Sc2SiS in R-3m | HSE06 | cell volume (hexagonal axes): 229.5 Å³ | number of atoms in the cell: 12
Cu3O2(SeO4) in Cmc21 | r²SCAN | conventional cell volume: 469.2 Å³ | number of formula units Z: 4
Ba2CdAs2 in #72 | r²SCAN+rVV10 | volume of the unit cell: 646.2 Å³ | number of atoms in the cell: 20
monocalcium aluminate in #4 | r²SCAN | volume of the unit cell (28 atoms): 357.3 Å³ | volume per atom: 12.76 Å³
YIr4In in #216 | r²SCAN | volume of the conventional unit cell: 417.4 Å³ | number of formula units Z: 4
Eu3Zn4Si4 in #71 | PBE+U | unit cell volume: 463.5 Å³ | number of atoms in the cell: 22
Y2PdAu in Amm2 | r²SCAN | cell volume V (8 atoms): 184.9 Å³ | volume per atom: 23.11 Å³
ordered Ta0.4Nb0.6C in #71 | MACE-MPA-0 (machine-learned potential) | unit-cell volume (20 atoms): 226.7 Å³ | volume per atom: 11.33 Å³
Ag3AuHg2O8 in P-1 | r²SCAN | unit cell volume (Z = 1): 181.9 Å³ | volume per atom: 13.00 Å³
HfPtZn2 in Cmcm | r²SCAN | unit cell volume (Z = 4): 259.0 Å³
nickel orthotellurate in #146 | PBEsol | conventional cell volume (hexagonal axes, Z = 3): 306.0 Å³ | volume per atom: 10.20 Å³
Ir12Co2Ni in #87 | PBEsol | unit cell volume (30 atoms): 402.2 Å³
TlHSe in #6 | rev-vdW-DF2 | unit cell volume: 70.97 Å³ | number of atoms in the cell: 3 | volume per atom: 23.66 Å³
TaPt in P4/nmm | MS-PBEl | unit-cell volume (Z = 2): 65.80 Å³
Ta2CSe2 in #12 | rVV10 | conventional cell volume (10 atoms): 179.0 Å³
infinite-layer LaPdO2 | r²SCAN | unit cell volume: 57.40 Å³ | number of atoms in the cell: 4
hafnium nitride in #194 | r²SCAN | volume of the conventional unit cell: 93.04 Å³ | number of formula units Z: 4
Mn2Rh4SnGe in R-3m | r²SCAN | cell volume V (hexagonal axes): 348.5 Å³ | number of formula units Z: 3
La2Pt2Au in #127 | PET-OMAD-S (machine-learned potential) | cell volume (Z = 2): 232.6 Å³ | volume per atom: 23.26 Å³
FeCr2Ge2O8 in #14 | PBE+U | conventional cell volume (Z = 2): 303.7 Å³
HfTaN2 in #5 | PBEsol | conventional cell volume: 348.9 Å³ | number of atoms in the cell: 32
HfGeTe in #129 | PBEsol | volume of the conventional unit cell: 124.4 Å³ | number of atoms in the cell: 6 | volume per atom: 20.73 Å³
Sc3InO6 in Pc | PBE | conventional cell volume: 237.8 Å³ | number of formula units Z: 2
CrMn2Pd in #225 | MACE-MPA-0 (machine-learned potential) | unit cell volume: 222.5 Å³ | number of formula units Z: 4